Calculated properties

HSE06 with spin–orbit coupling run on TlMg2Li in Fm-3m finished: undoped Seebeck coefficient (300 K) = -7 μV/K, undoped Seebeck coefficient (600 K) = -12 μV/K, undoped Seebeck coefficient (900 K) = -16 μV/K
r2SCAN run on YSiO2N in Cmcm (remark: has imaginary modes; without LO-TO splitting) finished: highest zone-center phonon = 1057 cm⁻¹
r2SCAN+rVV10 with HSE06 band edges run on MgCu2GeTe4 in I-42m, substitutional Nd on the Cu site, under the most favorable growth conditions for the defect (remark: further charges may be stable) finished: formation energy with Fermi level at valence band top (charge +2) = 1.88 eV, formation energy with Fermi level at valence band top (charge +1) = 2.30 eV, formation energy with Fermi level at valence band top (charge 0) = 2.81 eV
r2SCAN run on AgLi4Ge in Cmcm finished: interband ε2 (3 eV) = 6.3, interband ε2 (5 eV) = 4.8